Simulation summary

r2SCAN+rVV10 with HSE06 band edges predicts that a substitutional Si impurity at the Ga site (Si<sub>Ga</sub>) in ordered Ga<sub>0.2</sub>Al<sub>0.8</sub>Sb in Imm2 (Δμ at the growth limit of lowest defect ΔH<sub>f</sub>) has a formation energy (E<sub>F</sub> = E<sub>g</sub>/2) of 0.90 eV.